Formula & Space group & Case & Method & Remark & Result \\
\hline
SnZnAg₂Te₃S & Cm, monoclinic & conduction-band electrons & r²SCAN+SOC & The undoped crystal's own electrons and holes change the coefficient by 10 μV/K or more up to 10¹⁸ per cm³ at 300 K, up to 10¹⁹ at 600 K and up to 10²⁰ at 900 K, and the second set's often at heavier doping and lower temperature too. Those values hang on the gap, and on giving electrons and holes the same relaxation time. r2SCAN usually makes a gap too narrow. HSE06 gives these bands a gap of 0.39 eV & peak relaxation-time-normalized power factor at 300 K 3.7 ×10¹⁰ W/(m K² s); peak relaxation-time-normalized power factor at 600 K 12 ×10¹⁰ W/(m K² s); peak relaxation-time-normalized power factor at 900 K 23 ×10¹⁰ W/(m K² s) \\
HgCu₂GeSeS₃ & Cm, monoclinic & antimony atom occupying a germanium lattice site (Sb_Ge), at the defect's most favorable μ limit & r²SCAN with HSE06 band edges & - & formation energy at the VBM for charge state +1 0.60 eV; formation energy at the VBM for charge state 0 1.44 eV; formation energy at the VBM for charge state -1 2.46 eV \\
C₂H₂Cs₂N₁₀ & P2₁2₁2₁, orthorhombic & - & r²SCAN+rVV10 & - & energy above the convex hull 172 meV/atom; atomization energy per atom 4.46 eV per atom; ρ_calc 3.17 g cm⁻³ \\
SnGa₂Ni₉ & P4/mmm, tetragonal & - & r2SCAN & - & plasma frequency 3.13 eV; RMS Fermi velocity 2.75 ×10⁵ m/s; ρ_0λ product 17.1 ×10⁻¹⁶ Ω m²; smallest principal plasma frequency 2.97 eV; maximum plasma energy ħω_p 3.21 eV; electrical resistivity times electron mean free path (ρ·λ) for transport along the best axis 16.5 ×10⁻¹⁶ Ω m² \\
In₃Fe & P4₂/mnm, tetragonal & with the lattice vectors of RuIn₃ & PBEsol & - & lowest optical-branch frequency at the BZ center (negative for an imaginary mode) -211.1 cm⁻¹ \\
AlZnAg₂ & P4/mmm, tetragonal & - & r2SCAN & - & ⟨ε_2^inter⟩ (800–2500 nm) 14 \\
SrTiP₂O₈(100) surface & C2/c, monoclinic & top layer a half layer of Sr, then O & r2SCAN & - & γ_surf 0.82 J/m² \\
Pt₂Ni₂TiHf₂As₄ & Pm, monoclinic & - & r2SCAN & - & shear elastic modulus 60.3 GPa; Young's modulus 158 GPa; ν 0.31; ρ_calc 11.1 g cm⁻³; inverse volume compressibility 135 GPa; elastic anisotropy (universal index) 0.22 \\